r2SCAN+rVV10 run on K2UTiTe4 (#10) finished: E_hull = 14 meV per atom, cohesive energy (E_coh) = 3.98 eV per atom, calculated density = 5.45 g/cm3, formation enthalpy with spin-orbit coupling = -1.123 eV per atom
r²SCAN run on TiCuIn (#63) finished: Bader partial charge averaged over Ti sites = 1.06 e, Bader partial charge averaged over Cu sites = -0.64 e, Bader partial charge averaged over In sites = -0.41 e
HSE06 run on half-Heusler ScRhTe finished: electronic part of the relative permittivity (ε_el) = 13.6, n = 3.68, birefringence Δn = 0.000, sub-bandgap reflectance = 0.328, α_el = 11.9 Å³ per formula unit
GGA-PBEsol run on ZnCd2C3N6 (#12), +2% biaxial strain parallel to (010), zero out-of-plane strain finished: energy relative to the unstrained structure = 8.584 meV per atom, average in-plane normal stress (+ tensile, − compressive) = 5.402 GPa
r2SCAN+U run on AcCrSbO6 (Cc) finished: electron effective mass m_n* (density of states) = 15 m0, effective density of states in the conduction band at 300 K = 1.4e+21 cm^-3, energy offset of the next same-spin conduction band = 0.00 eV, effective mass of a hole (m*_h) = 7.2 m0, hole DOS effective mass = 5.5 m0, effective valence band density of states (300 K) = 3.3e+20 cm^-3
r²SCAN run on MnRhZn (#8) finished: largest spin magnetic moment in an atom-centered sphere = 3.79 μB
r²SCAN run on SrEuCu2S2F2 (#99) finished: valence-band separation E_v1 − E_v2 within the VBM spin channel = 0.00 eV, separation of the valence-band edges of the two spin channels = 1.55 eV
HSE06 run on NbCr2MnO8 (#8) finished: maximum local spin moment = 2.751 μB